We ran r2SCAN meta-GGA on cubic potassium hexabromoplatinate(IV) (Fm-3m) and found that its cell volume V (Z = 4) is 1115 Å³.
When PuCo2 (Fd-3m) is calculated with r2SCAN meta-GGA (remark: doubtful), the cell volume V (24 atoms) is 350.3 Å³ and the volume per atom is 14.59 Å³.
We ran r2SCAN meta-GGA on Zn3Al5 (P4/mmm) and found that its cell volume V is 123.0 Å³ and its number of atoms in the cell is 8.
When Rb2Ba3Fe4WO13 (P63mc) is calculated with r2SCANh, the cell volume V (46 atoms) is 699.7 Å³ and the volume per atom is 15.21 Å³.
When Ba15GdMnSc15O40 (P1) is calculated with r2SCAN meta-GGA, the cell volume V is 1115 Å³, the number of atoms in the cell is 72 and the volume per atom is 15.49 Å³.
When Nb2WRuO8 (Cmm2) is calculated with GGA-PBE, the cell volume V (Z = 2) is 276.4 Å³.
When CoNi (Pm-3m) is calculated with GGA-PBEsol, the cell volume V (2 atoms) is 21.04 Å³.
When YZrNi2 (Pmn21) is calculated with r2SCAN meta-GGA, the cell volume V (Z = 2) is 145.5 Å³.